## SnPt2Sr5 in I4/mcm
r²SCAN results
plasma frequency: 1.78 eV
rms Fermi velocity: 2.85 ×10⁵ m/s
resistivity times mean free path: 46.7 ×10⁻¹⁶ Ω m²
lowest plasma frequency: 1.75 eV
highest plasma frequency: 1.80 eV
resistivity times mean free path along best axis: 46.5 ×10⁻¹⁶ Ω m²

## B2 AlCo, (110) surface plane
RPBE results
adsorption energy of C by RPBE: 2.02 eV

## Sc6As2TeSe3 in C2/m
r²SCAN results
mean Bader basin volume (Sc): 11.6 Å³
mean Bader basin volume (As): 30.5 Å³
mean Bader basin volume (Te): 35.0 Å³
mean Bader basin volume (Se): 30.2 Å³

## AlIn5Sr6 in Cmmm
r²SCAN results
absorption of a small sphere in water (400 to 700 nm): 28 μm²/μm³
absorption of a small sphere in water (700 to 1350 nm): 6.9 μm²/μm³

## AlInCu2Se4 in I-42m, positive charge carriers (holes)
HSE06 + spin-orbit coupling results
highest power factor over relaxation time (with a coefficient of at least 100 microvolt per K, 300 K): 9.8 ×10¹⁰ W/(m K² s)

## SrCmVO4 in Aem2
r²SCAN+U results
electron mass (along a): 1.4 m_e
electron mass (along b): 2.1 m_e
electron mass (along c): 34 m_e

## Ga2Zn3CdAg2S8 in P-4
r²SCAN+rVV10 results
formation energy: -0.77 eV per atom

## film of TiZn2 on AlGaN2(0001)
r²SCAN with HSE06 band edges results
remark: this method failed its lab check
electron barrier: 1.01 eV
hole barrier: 3.17 eV

## Mg3Te2O6Cl2 in C2/m
r²SCAN+rVV10 results
remark: elastically unstable
elastic constant (C44): -3.4 GPa
elastic constant (C55): 26.0 GPa
elastic constant (C66): 25.9 GPa
elastic constant (C15): -3.7 GPa
elastic constant (C25): -6.8 GPa
elastic constant (C35): -5.4 GPa

## LiCoAsO4 in P21/m
r²SCAN+U results
volume: 10.6 Å³ per atom

## Pd2CuAg in R3m
r²SCAN results
permittivity at 633 nm (ε1): -7.8
permittivity at 633 nm (ε2): 17

## Au2Cs6I3Br in C2/m
r²SCAN+rVV10 results
mean Bader charge (Cs): 0.81 e
mean Bader charge (Au): -0.79 e
mean Bader charge (I): -0.81 e
mean Bader charge (Br): -0.84 e